{"compound": "CuRuTa", "space_group": "I4mm", "method": "r²SCAN+SOC", "volume of the unit cell [Å³]": 86.77, "number of atoms in the cell": 6, "volume per atom [Å³]": 14.46}
{"compound": "MgZr3Zn2NiAl2", "space_group": "Amm2", "method": "r2SCAN", "volume of the unit cell (18 atoms) [Å³]": 310.9}
{"compound": "ThLi2Rb2O4", "space_group": "C2/m", "method": "r2SCAN", "volume of the unit cell [Å³]": 309.1, "number of formula units Z": 2}
{"compound": "NbHfSi", "space_group": "Ima2", "method": "PET-OMat-S (machine-learned potential)", "volume of the unit cell (12 atoms) [Å³]": 209.8, "volume per atom [Å³]": 17.49}
{"compound": "Pb2Si5O12", "space_group": "I-4", "method": "r2SCAN", "volume of the unit cell (Z = 4) [Å³]": 1218}
{"compound": "AlInS3", "space_group": "Cmc2_1", "method": "rVV10", "volume of the unit cell (20 atoms) [Å³]": 459.0}
{"compound": "tricalcium tungstate", "space_group": "R3", "method": "r²SCAN+U", "volume of the unit cell (hexagonal axes) [Å³]": 399.9, "number of atoms in the cell": 30}
{"compound": "TaMoC2", "space_group": "P3m1", "method": "HSE06", "volume of the unit cell (Z = 2) [Å³]": 99.27, "volume per atom [Å³]": 12.41}
{"compound": "EuSO4", "space_group": "I41/a", "method": "r2SCAN", "volume of the unit cell (Z = 4) [Å³]": 304.8}
{"compound": "AgLiGe", "space_group": "P6_3/mmc", "method": "MACE-MPA-0 (machine-learned potential)", "volume of the unit cell [Å³]": 103.1, "number of atoms in the cell": 6}
{"compound": "NbN", "space_group": "Fm-3m", "method": "r2SCAN", "volume of the unit cell (8 atoms) [Å³]": 85.85}
{"compound": "AlNbNi2", "space_group": "Fm-3m", "method": "r2SCAN", "volume of the unit cell (16 atoms) [Å³]": 210.2}
{"compound": "potassium iodide", "space_group": "Fm-3m", "method": "PBE", "volume of the unit cell [Å³]": 370.4, "number of formula units Z": 4}
{"compound": "MnSc2CrO7", "space_group": "C2/m", "method": "r²SCAN+U", "volume of the unit cell (44 atoms) [Å³]": 444.0, "volume per atom [Å³]": 10.09}
{"compound": "PdGeSe", "space_group": "P213", "method": "r2SCAN", "volume of the unit cell [Å³]": 224.8, "number of atoms in the cell": 12}
{"compound": "Al6Cu", "space_group": "I4/mmm", "method": "PBEsol", "volume of the unit cell [Å³]": 214.5, "number of formula units Z": 2, "volume per atom [Å³]": 15.32}
{"compound": "ZrS2Cl2", "space_group": "C2/m", "method": "PBE", "volume of the unit cell [Å³]": 570.0, "number of atoms in the cell": 20, "volume per atom [Å³]": 28.50}
{"compound": "alpha-Zr", "space_group": "P63/mmc", "method": "EAM (force field)", "volume of the unit cell (2 atoms) [Å³]": 46.37}
{"compound": "tungsten(VI) dioxydibromide", "space_group": "Cc", "method": "optB86b-vdW", "volume of the unit cell (20 atoms) [Å³]": 449.4, "volume per atom [Å³]": 22.47}
{"compound": "Pt3PdCs2O6", "space_group": "R-3m", "method": "r2SCAN", "volume of the unit cell (hexagonal axes) [Å³]": 659.2, "number of atoms in the cell": 36}
{"compound": "In4PdLa", "space_group": "Cmcm", "method": "PBEsol", "volume of the unit cell [Å³]": 561.2, "number of atoms in the cell": 24}
{"compound": "CdLi2GeSe4", "space_group": "Pmn2_1", "method": "r2SCAN", "volume of the unit cell [Å³]": 396.2, "number of atoms in the cell": 16, "volume per atom [Å³]": 24.76}
{"compound": "Ga2Cd3La2", "space_group": "C2/m", "method": "SevenNet-0 (machine-learned potential)", "volume of the unit cell [Å³]": 349.7, "number of formula units Z": 2, "volume per atom [Å³]": 24.98}
{"compound": "AlInLuTl3Cl18", "space_group": "P2_12_12", "method": "r²SCAN+rVV10", "volume of the unit cell (Z = 2) [Å³]": 1337}